With r²SCAN+rVV10, we obtain for Sc4PI5 [C2/m] a d_NN(Sc–P) of 2.46 Å and a d_NN(Sc–I) of 2.90 Å.
With PET-OMAD-S+D3(BJ) (machine-learned potential), we obtain for bismuth selenoiodide [C2/m] a K_0 of 32 GPa.